Computed values

rhombohedral K5HF4 (R-3m) by r2SCAN -> field gradient Vzz (H) 0.021 ×10²¹ V/m², field gradient's asymmetry (H) 0.00, quadrupole coupling size (H) 0.0015 MHz, highest NQR line (H) 0.0011 MHz
Bi3SnO7 (C2221) by Meep, on r2SCAN with the gap of HSE06 -> wire-grid extinction ratio at 365 nm 3.4 dB, wire-grid transmittance at 365 nm 89 %
Ge2SeS (P21/m), holes by r2SCAN + SOC (remark: The undoped crystal's own electrons and holes change the coefficient by 10 μV/K or more up to 10¹⁸ per cm³ at 900 K, and the second set's often at heavier doping and lower temperature too. Those values hang on the gap, and on giving electrons and holes the same relaxation time. r2SCAN usually makes a gap too narrow. HSE06 gives these bands a gap of 1.52 eV) -> highest power factor over relaxation time (with a coefficient of at least 100 microvolt per K, 300 K) 12 ×10¹⁰ W/(m K² s)
P63/mmc Ti3AlC2(0001) on C2/m GaTe(20-1) by r2SCAN+rVV10 with HSE06 band edges (remark: this method failed a lab check: a barrier's change between two metals on one substrate) -> electron barrier 1.28 eV, hole barrier 0.37 eV
tetragonal Cd2Hg2ZnS5 (I-4m2), -1.5% (001) biaxial strain, out-of-plane dimension fixed by HSE06 -> lowest optical phonon at the zone centre (negative if imaginary) 27.66 cm⁻¹
BeCdGe2As4 (I-4), (001) surface, ending in half a plane of As over BeGe, from the bulk band edges by HSE06 -> surface electron affinity 4.4 eV
A15 Mo3Sn (Pm-3n), Bi substituting for Sn, 1 in 8 by PBEsol -> substitution energy 1.7 eV
tetragonal Ca2GeSiN4 (I-4), Ca vacancy (V_Ca), 2c (0, 0.5, 0.25) by r2SCAN with HSE06 band edges -> unpaired electrons (charge -1) 1, unpaired electrons (charge -2) 0.00
triclinic Ag2ZnNiF6 (P-1) by r2SCAN+U -> distance to the next valence band of its spin 0.00 eV
orthorhombic ordered Sr0.25Ca0.75Te (Cmmm), substitutional Nd on the Ca site (Nd_Ca), 2b site (0.5, 0, 0), under growth conditions most favorable to the defect by r2SCAN+rVV10 with HSE06 band edges -> formation energy with Fermi level at valence band top (charge +1) -1.64 eV, formation energy with Fermi level at valence band top (charge 0) 0.55 eV
rhombohedral Te2As2S (R-3m) by vdW-DF-cx -> theoretical band gap 0.5 eV
CaAg2P4O12 (P4/nbm), at 300 K by r2SCAN -> lattice thermal conductivity 1.7 W/(m K), isotopically pure lattice thermal conductivity 1.7 W/(m K), lattice thermal conductivity in 100 nm grains 1.5 W/(m K), lattice thermal diffusivity 0.77 mm²/s, isochoric heat capacity 2.18 MJ/(m³ K), heat capacity weighted anharmonic linewidth percent of frequency 2.8